C15 Rh$_2$Pu by PET-OMat-S (machine-learned potential) -> energy of formation -0.50 eV per atom [expt.: formation enthalpy = -180 kJ/mol (298 K, Knudsen effusion mass spectrometry)]
Mo$_2$TiSe$_6$ (P3m1) by HSE06+D3(BJ) (remark: doubtful: it includes the strain energy of another functional's geometry) -> energy of formation -0.86 eV per atom
HfRb$_2$F$_6$ (P$\bar{3}$m1) by HSE06 (remark: doubtful: it includes the strain energy of another functional's geometry) -> energy of formation -3.56 eV per atom
antiperovskite InLa$_3$N by r2SCAN+rVV10 -> energy of formation -1.06 eV per atom
Gd2YIrAu2In3 (Amm2) by r2SCAN -> energy of formation -0.83 eV per atom
Na$_5$RbH$_6$ (P$\bar{6}$2m) by LDA -> energy of formation -0.21 eV per atom
C8H10N4NiO6 (P21/c) by r2SCAN+rVV10 -> energy of formation -0.56 eV per atom
CeN (Fm$\bar{3}$m) by r2SCAN -> energy of formation -1.71 eV per atom [expt.: formation enthalpy = -78.2 kcal/mol (298 K)]